Calculated properties

Q: What does r²SCAN+U give for Na1 Ni3 O12 Sr6 (C2)?
A: The mass per unit volume is 5.34 g/cm³.

Task: estimate the DFT-r2SCAN result for Sr4In2C (I41/amd).
Answer: atomic volume 32 Å³ per atom

Task: estimate the DFT-r2SCAN result for Ca1 N4 W1 Zn2 (Pmn21) (remark: signs depend on the cell's orientation).
Answer: linear electrooptic coefficient r13 (electronic only) -1.60 pm/V, linear electrooptic coefficient r33 (electronic only) 1.47 pm/V, linear electrooptic coefficient r51 (electronic only) -1.55 pm/V, linear electrooptic coefficient r42 (electronic only) -0.72 pm/V and linear electrooptic coefficient r23 (electronic only) -0.73 pm/V

Q: What does HSE06 with spin–orbit coupling give for the junction between In0.125Ga0.875As and In0.125Al0.875As, coherently strained to (001)-oriented InP?
A: The conduction band offset of In0.125Al0.875As with respect to In0.125Ga0.875As is 0.587 eV, the valence band offset of In0.125Ga0.875As with respect to In0.125Al0.875As is 0.475 eV, the calculated Eg(In0.125Ga0.875As) is 0.616 eV and the calculated Eg(In0.125Al0.875As) is 1.68 eV.

Task: estimate the DFT-r2SCAN result for Co2 Cu1 Pd1 Pt4 (P4mm).
Answer: worst-axis resistivity scaling figure of merit ρ0 × λ 16.7 ×10⁻¹⁶ Ω m² and spin polarisation of the current 32 %

Task: estimate the vdW-DF-cx result for Hf4 O4 Ti3 Zr1 (Cm).
Answer: D(E) averaged from about 0.4 eV below to about 0.4 eV above EF 0.350 states/eV per atom

Q: What does r²SCAN with HSE06 band edges give for Mo on As's site in TiAs2O7 (C2/c) (in the growth that favours it most) (remark: further charges may be stable)?
A: The E_form at the VBM (q = +1) is -2.61 eV, the E_form at the VBM (q = 0) is 1.15 eV, the E_form at the VBM (q = -1) is 4.92 eV, the E_form at the VBM (q = -2) is 8.73 eV and the E_form at the VBM (q = -3) is 12.87 eV.

Task: estimate the DFT-PBEsol result for Ca4 Sc1 Te6 Y1 (C2/m).
Answer: minimum optical phonon frequency ω_min at the Γ point (imaginary modes negative) 63.67 cm⁻¹

Q: What does r²SCAN+rVV10 give for Sr3Pa2PuAs6 (C2/m)?
A: The average Bader charge of Sr is 1.42 e, the average Bader charge of Pa is 1.91 e, the average Bader charge of Pu is 1.55 e and the average Bader charge of As is -1.60 e.

Task: estimate the r²SCAN+U result for Ba4 O10 U3 (C2).
Answer: hole effective mass along [100] 1.3 mₑ, hole effective mass along the b axis 2.8 mₑ and effective hole mass along the ab-plane normal 12 mₑ

Q: What does HSE06 with spin–orbit coupling give for n-type carriers in Ag1 Nb1 S3 (Cmcm)?
A: The peak relaxation-time-normalized power factor at 300 K is 3.1 ×10¹⁰ W/(m K² s), the peak relaxation-time-normalized power factor at 600 K is 10 ×10¹⁰ W/(m K² s) and the peak relaxation-time-normalized power factor at 900 K is 20 ×10¹⁰ W/(m K² s).

Task: estimate the r²SCAN with spin–orbit coupling result for n-type carriers in Cd1 Cu1 Ga1 S3 (Cm) (remark: The undoped crystal's own electrons and holes change the coefficient by 10 μV/K or more up to 10¹⁸ per cm³ at 900 K, and the second set's often at heavier doping and lower temperature too. Those values hang on the gap, and on giving electrons and holes the same relaxation time. r2SCAN usually makes a gap too narrow. HSE06 gives these bands a gap of 1.42 eV).
Answer: 900 K Seebeck coefficient when doped to 1e+18 carriers per cubic centimeter -244 uV/K, 900 K Seebeck coefficient when doped to 1e+19 carriers per cubic centimeter -213 uV/K and 900 K Seebeck coefficient when doped to 1e+20 carriers per cubic centimeter -87 uV/K

Q: What does DFT-r2SCAN give for Bi3 In4 S10 (P-1)?
A: The minimum indium–sulfur bond distance d_min is 2.53 Å and the minimum bismuth–sulfur bond distance d_min is 2.58 Å.

Q: What does DFT-r2SCAN give for amorphous Ni32Fe30Ta20P18 (remark: a learned potential made the glass)?
A: The mass density ρm is 10.236 g/cm³, the mean coordination number (MCN) is 12.04, the average bond length d_avg is 2.603 Å and the ΔE_form is -0.237 eV per atom.

Q: What does PET-OMat-S+D3(BJ) (machine-learned potential) give for Be1 S1 Te2 Zn2 (P63mc)?
A: The minimum optical phonon frequency ω_min at the Γ point (imaginary modes negative) is 26.03 cm⁻¹, the lattice thermal conductivity (κxx + κyy + κzz)/3 at 300 K is 7.878 W/mK, the lattice thermal conductivity perpendicular to the c axis at 300 K is 9.035 W/mK, the lattice contribution to the c-axis thermal conductivity at 300 K is 5.565 W/mK and the average κL at 300 K (isotopically pure) is 8.208 W/mK.

Q: What does DFT-r2SCAN give for Ir1 Si2 (I4/mcm)?
A: The mass per unit volume is 9.619 g/cm³, the average nearest-neighbor distance ⟨dNN⟩ is 2.419 Å, the lattice parameter along the a axis is 5.635 Å, the c is 5.401 Å and the avg. NN distance at the Ir site (10 neighbors) is 2.572 Å.

Q: What does r²SCAN+rVV10 give for Cs1 S4 Si1 Tb1 (P212121) (600 K)?
A: The frequency ω at which the normalized cumulative κL of 100 nm grains reaches 50% is 42 cm⁻¹ and the frequency ω at which the normalized cumulative κL of 100 nm grains reaches 90% is 162 cm⁻¹.

Q: What does PET-MAD-S 1.6+D3(BJ) (machine-learned potential) give for Ba2 Ca1 Se4 Sr1 (P2/m)?
A: The minimum optical phonon frequency ω_min at the Γ point (imaginary modes negative) is 62.00 cm⁻¹, the lattice thermal conductivity (κxx + κyy + κzz)/3 at 300 K is 4.661 W/mK and the average κL at 300 K (isotopically pure) is 4.741 W/mK.

Q: What does DFT-r2SCAN give for Cd1 Mg2 Sb6 Sr3 Zn3 (P3m1)?
A: The rigidity modulus is 23 GPa and the modulus of elasticity is 58 GPa.

Task: estimate the DFT-r2SCAN result for Au1 In6 La1 (P4/mmm).
Answer: atomic volume 26 Å³ per atom

Task: estimate the DFT-r2SCAN result for delafossite CuScO2 (R-3m) (at 300 K).
Answer: 100 × F_cubic/F_harmonic at classical thermal displacements 19, percent of heat-carrying phonon scattering due to four-phonon processes 17 and percentage of lattice thermal conductivity from wave-like tunnelling 1

Q: What does MACE-MPA-0 (machine-learned potential) give for Co1 Mo3 Rh2 (P-6m2)?
A: The minimum optical phonon frequency ω_min at the Γ point (imaginary modes negative) is 64.53 cm⁻¹.

Task: estimate the HISS result for the (10-10) facet of Co1 Pd1 Sb2 (P-3m1) (thickness t = 10.3 Å).
Answer: calculated E_gap 0.0 eV

Q: What does DFT-HSE06 give for Cs2NiIrO6 (P-3m1)?
A: The magnitude of the largest Ir magnetic moment within atomic spheres is 1.17 Bohr magnetons and the magnitude of the largest O magnetic moment within atomic spheres is 0.24 Bohr magnetons.